Computed values

According to r2SCAN shifted to the HSE06 gap, Mo3W2Mg5Sr10O30 (#12) has an absorption threshold for vertical transitions at α = 1 μm⁻¹ of 3.87 eV, a computed blueshift of the absorption onset from the bandgap of 0.30 eV, an absorption threshold for vertical transitions at α = 10 μm⁻¹ of 4.26 eV, an α_dir(589 nm) of 0.00 per μm and an ideal solar cell efficiency for a 0.5 μm thick absorber with direct absorption only of 0.2 %.

According to r2SCAN, InZn5V2 (#21) has a lowest optical-branch frequency at the BZ center (negative for an imaginary mode) of 57.45 cm⁻¹.

At the r2SCAN+rVV10 level, AgAuBr2Cl2 (C2/c) shows an electron effective mass along a direction 3° from [100] of 0.64 m₀, a me* at 3° from the ab-plane normal of 0.89 m₀ and a b-axis electron effective mass of 4.0 m₀.

At the r2SCAN with HSE06 band edges level, a Hf3Pd/a-HfO2 gate stack (remark: a learned potential made the glass; doubtful) shows a Schottky barrier to the valence band of 4.357 eV.

At the PBEsol+SOC level, Nb3Sb (#223) shows a highest phonon energy ħω_max of 32 meV.

According to r2SCAN+rVV10, the (21-34) surface of In4Mg3 (#148) has an E_vac − EF of 3.86 eV.

At the r2SCAN level, Ga4Cu3Cr3V9SiC4 (#146) (no spin) shows a compression modulus of 221 GPa.

At the r2SCAN level, SnFe5 (#164) shows a cell volume per atom of 13.1 A^3/atom.